compound	symmetry	observed	method	result
CsKUF6	P312	-	r²SCAN+U	energy above hull 91 meV/atom; density 3.88 g/cm³
TlNbF6	Fm-3m, #225	-	r2SCAN	energy above hull 32 meV/atom; cohesive energy 4.79 eV/atom; density 3.26 g/cm³; formation energy with spin-orbit coupling -3.042 eV/atom
mozartite CaMnSiO4(OH)	-	density = 3.64 g/cm³ (mozartite)	r²SCAN+U	energy above hull 0.0 meV/atom; density 3.67 g/cm³
Ba2CuCl6	P21/c, #14	-	r²SCAN+rVV10	energy above hull 11 meV/atom; cohesive energy 4.11 eV/atom; density 3.74 g/cm³
Na4BaBi2	R-3m, #166	-	r²SCAN+rVV10	energy above hull 13 meV/atom; cohesive energy 2.38 eV/atom; density 4.71 g/cm³; formation energy with spin-orbit coupling -0.672 eV/atom
NaLiNi2F6	R3, #146	-	r²SCAN+U	energy above hull 28 meV/atom; density 3.97 g/cm³
NiRhNbO6	P42nm	-	r²SCAN+U	energy above hull 89 meV/atom; density 6.00 g/cm³
C17H11LaO11	P-1, #2	-	r²SCAN+rVV10	energy above hull 184 meV/atom; cohesive energy 5.55 eV/atom; density 2.23 g/cm³